DFT results

xenotime-type DyAsO4 was studied in r²SCAN, where its field gradient Vzz (As) equals -3.68 ×10²¹ V/m², its field gradient's asymmetry (As) equals 0.00, its quadrupole coupling size (As) equals 27.7 MHz, its highest NQR line (As) equals 13.8 MHz, its field gradient Vzz (O) equals 12.7 ×10²¹ V/m² and its field gradient's asymmetry (O) equals 0.09. Within r²SCAN, VFeNi6 (space group P4/mmm) is found to have a field gradient Vzz (V) of 0.73 ×10²¹ V/m², a field gradient's asymmetry (V) of 0.00, a quadrupole coupling size (V) of 0.916 MHz, a highest NQR line (V) of 0.196 MHz, a field gradient Vzz (Fe) of 0.20 ×10²¹ V/m² and a field gradient's asymmetry (Fe) of 0.00. Within r²SCAN, La2Ni2Ru (space group C2/c) is found to have a field gradient Vzz (La) of 11.6 ×10²¹ V/m², a field gradient's asymmetry (La) of 0.42, a quadrupole coupling size (La) of 57.6 MHz, a highest NQR line (La) of 12.1 MHz, a field gradient Vzz (Ni) of -3.53 ×10²¹ V/m² and a field gradient's asymmetry (Ni) of 0.77. LiSrIn (space group Imma) was studied in r²SCAN, where its field gradient Vzz (Li) equals 0.16 ×10²¹ V/m², its field gradient's asymmetry (Li) equals 0.03, its quadrupole coupling size (Li) equals 0.159 MHz, its highest NQR line (Li) equals 0.080 MHz, its field gradient Vzz (Sr) equals 1.80 ×10²¹ V/m² and its field gradient's asymmetry (Sr) equals 0.50. Within r²SCAN, CaPtSbO6 (space group P-31c) is found to have a field gradient Vzz (Ca) of -1.35 ×10²¹ V/m², a field gradient's asymmetry (Ca) of 0.00, a quadrupole coupling size (Ca) of 1.33 MHz, a highest NQR line (Ca) of 0.286 MHz, a field gradient Vzz (Sb) of 7.42 ×10²¹ V/m² and a field gradient's asymmetry (Sb) of 0.00. Sr4SbAsN (space group Cmcm) was studied in r²SCAN+rVV10, where its field gradient Vzz (Sb) equals -2.13 ×10²¹ V/m², its field gradient's asymmetry (Sb) equals 0.35, its quadrupole coupling size (Sb) equals 27.9 MHz, its highest NQR line (Sb) equals 8.18 MHz, its field gradient Vzz (As) equals -1.97 ×10²¹ V/m² and its field gradient's asymmetry (As) equals 0.22. Within r²SCAN, Mn6Ge2N (space group P-4m2) is found to have a field gradient Vzz (Ge) of 2.15 ×10²¹ V/m², a field gradient's asymmetry (Ge) of 0.81, a quadrupole coupling size (Ge) of 10.2 MHz, a highest NQR line (Ge) of 1.61 MHz, a field gradient Vzz (N) of -0.41 ×10²¹ V/m² and a field gradient's asymmetry (N) of 0.00. Within r²SCAN, CuRhSe4 (space group C2/m) is found to have a field gradient Vzz (Cu) of -5.80 ×10²¹ V/m², a field gradient's asymmetry (Cu) of 0.15, a quadrupole coupling size (Cu) of 30.9 MHz, a highest NQR line (Cu) of 15.5 MHz, a field gradient Vzz (Rh) of -1.33 ×10²¹ V/m² and a field gradient's asymmetry (Rh) of 0.39. Within r²SCAN, MnAl (space group Pmma) is found to have a field gradient Vzz (Mn) of -1.53 ×10²¹ V/m², a field gradient's asymmetry (Mn) of 0.32, a quadrupole coupling size (Mn) of 12.2 MHz, a highest NQR line (Mn) of 3.59 MHz, a field gradient Vzz (Al) of 0.33 ×10²¹ V/m² and a field gradient's asymmetry (Al) of 0.90. Within r²SCAN, Sr2(SO3)(SO4) (space group Cm) is found to have a field gradient Vzz (Sr) of 5.97 ×10²¹ V/m², a field gradient's asymmetry (Sr) of 0.89, a quadrupole coupling size (Sr) of 44.1 MHz and a highest NQR line (Sr) of 6.85 MHz. Within r²SCAN, YCo3Si2 (space group Imma) is found to have a field gradient Vzz (Y) of 6.08 ×10²¹ V/m², a field gradient's asymmetry (Y) of 0.29, a field gradient Vzz (Si) of -3.22 ×10²¹ V/m² and a field gradient's asymmetry (Si) of 0.58. Within r²SCAN+rVV10, AsP (space group P2_1/m) is found to have a field gradient Vzz (As) of -9.45 ×10²¹ V/m², a field gradient's asymmetry (As) of 0.40, a quadrupole coupling size (As) of 71.1 MHz, a highest NQR line (As) of 36.5 MHz, a field gradient Vzz (P) of -6.92 ×10²¹ V/m² and a field gradient's asymmetry (P) of 0.18.